Computed values

According to r2SCAN + spin-orbit coupling, conduction-band electrons in Hg2MgSSe2 in Cmc21 (remark: The undoped crystal's own electrons and holes change the coefficient by 10 μV/K or more up to 10¹⁸ per cm³ at 900 K, and the second set's often at heavier doping and lower temperature too. Those values hang on the gap, and on giving electrons and holes the same relaxation time. r2SCAN usually makes a gap too narrow. HSE06 gives these bands a gap of 1.21 eV) has a Seebeck coefficient (1e+18 cm⁻³ doping, 900 K) of -353 uV/K, a Seebeck coefficient (1e+19 cm⁻³ doping, 900 K) of -184 uV/K and a Seebeck coefficient (1e+20 cm⁻³ doping, 900 K) of -67 uV/K.
According to HSE06 + spin-orbit coupling, conduction-band electrons in O4SnZr in C2/c has a Seebeck coefficient (1e+18 cm⁻³ doping, 900 K) of -662 uV/K, a Seebeck coefficient (1e+19 cm⁻³ doping, 900 K) of -466 uV/K, a Seebeck coefficient (1e+20 cm⁻³ doping, 900 K) of -280 uV/K and a Seebeck coefficient (1e+21 cm⁻³ doping, 900 K) of -132 uV/K.
According to HSE06 + spin-orbit coupling, mobile holes (h⁺) in Al2Ca2O5 in Ima2 has a Seebeck coefficient (1e+18 cm⁻³ doping, 900 K) of 695 uV/K, a Seebeck coefficient (1e+19 cm⁻³ doping, 900 K) of 496 uV/K, a Seebeck coefficient (1e+20 cm⁻³ doping, 900 K) of 299 uV/K and a Seebeck coefficient (1e+21 cm⁻³ doping, 900 K) of 116 uV/K.
At the HSE06 + spin-orbit coupling level, conduction-band electrons in CeNa8O18Si6 in R-3m (remark: The electrons are so heavy that they may hop rather than move in bands, which the calculation assumes) shows a Seebeck coefficient (1e+18 cm⁻³ doping, 900 K) of -927 uV/K, a Seebeck coefficient (1e+19 cm⁻³ doping, 900 K) of -729 uV/K, a Seebeck coefficient (1e+20 cm⁻³ doping, 900 K) of -530 uV/K and a Seebeck coefficient (1e+21 cm⁻³ doping, 900 K) of -325 uV/K.
At the HSE06 + spin-orbit coupling level, conduction-band electrons in Ba3O4Zn in R-3c shows a Seebeck coefficient (1e+18 cm⁻³ doping, 900 K) of -677 uV/K, a Seebeck coefficient (1e+19 cm⁻³ doping, 900 K) of -478 uV/K, a Seebeck coefficient (1e+20 cm⁻³ doping, 900 K) of -282 uV/K and a Seebeck coefficient (1e+21 cm⁻³ doping, 900 K) of -102 uV/K.
At the r2SCAN + spin-orbit coupling level, mobile holes (h⁺) in Bi2O2Se3Sr2 in C2/m (remark: The undoped crystal's own electrons and holes change the coefficient by 10 μV/K or more up to 10¹⁸ per cm³ at 900 K, and the second set's often at heavier doping and lower temperature too. Those values hang on the gap, and on giving electrons and holes the same relaxation time. r2SCAN usually makes a gap too narrow. HSE06 gives these bands a gap of 1.24 eV) shows a Seebeck coefficient (1e+18 cm⁻³ doping, 900 K) of 582 uV/K, a Seebeck coefficient (1e+19 cm⁻³ doping, 900 K) of 431 uV/K, a Seebeck coefficient (1e+20 cm⁻³ doping, 900 K) of 246 uV/K and a Seebeck coefficient (1e+21 cm⁻³ doping, 900 K) of 92 uV/K.
At the r2SCAN + spin-orbit coupling level, mobile holes (h⁺) in anatase HfO2 shows a Seebeck coefficient (1e+18 cm⁻³ doping, 900 K) of 877 uV/K, a Seebeck coefficient (1e+19 cm⁻³ doping, 900 K) of 679 uV/K, a Seebeck coefficient (1e+20 cm⁻³ doping, 900 K) of 481 uV/K and a Seebeck coefficient (1e+21 cm⁻³ doping, 900 K) of 285 uV/K.
According to HSE06 + spin-orbit coupling, electrons in Ca2ScGaS5 in Cmc21 has a Seebeck coefficient (1e+18 cm⁻³ doping, 900 K) of -595 uV/K, a Seebeck coefficient (1e+19 cm⁻³ doping, 900 K) of -397 uV/K, a Seebeck coefficient (1e+20 cm⁻³ doping, 900 K) of -206 uV/K and a Seebeck coefficient (1e+21 cm⁻³ doping, 900 K) of -65 uV/K.